First-principles data

We ran r2SCAN+U on MgNi2O4 (space group Cmcm) and found that its distance between the nearest nickel and oxygen atoms is 1.88 Å and its distance between the nearest magnesium and oxygen atoms is 2.02 Å. We ran DFT (r2SCAN) on Na3ScU2N6 (space group C2/m) and found that its distance between the nearest uranium and nitrogen atoms is 2.19 Å, its distance between the nearest scandium and nitrogen atoms is 2.29 Å and its distance between the nearest sodium and nitrogen atoms is 2.58 Å. We ran r2SCAN+rVV10 on C10H11BrClNO3 (space group P21) and found that its distance between the nearest hydrogen and oxygen atoms is 0.98 Å, its distance between the nearest carbon and hydrogen atoms is 1.08 Å, its distance between the nearest carbon and nitrogen atoms is 1.32 Å, its distance between nearest carbon atoms is 1.39 Å, its distance between the nearest carbon and oxygen atoms is 1.42 Å and its distance between the nearest carbon and chlorine atoms is 1.74 Å. We ran DFT (r2SCAN) on SrRh4Sb12 (space group Im-3) and found that its distance between the nearest rhodium and antimony atoms is 2.65 Å and its distance between the nearest strontium and antimony atoms is 3.53 Å. We ran r2SCAN+rVV10 on Ba2InAlTe5 (space group Cmc21) and found that its distance between the nearest aluminum and tellurium atoms is 2.58 Å, its distance between the nearest indium and tellurium atoms is 2.79 Å and its distance between the nearest barium and tellurium atoms is 3.44 Å. We ran DFT (r2SCAN) on Sr3Ni2Cu2P4 (space group P-3m1) and found that its distance between the nearest nickel and phosphorus atoms is 2.15 Å, its distance between the nearest copper and phosphorus atoms is 2.29 Å and its distance between the nearest strontium and phosphorus atoms is 3.03 Å. We ran DFT (r2SCAN) on Cs3RbTe2O8 (space group P-3m1) and found that its distance between the nearest tellurium and oxygen atoms is 1.81 Å, its distance between the nearest rubidium and oxygen atoms is 2.79 Å and its distance between the nearest cesium and oxygen atoms is 2.83 Å. When Tl2PbCl2F2 (space group I4/mmm) is calculated with r2SCAN+rVV10, the distance between the nearest lead and fluorine atoms is 2.36 Å, the distance between the nearest lead and chlorine atoms is 2.90 Å and the distance between the nearest thallium and chlorine atoms is 3.00 Å.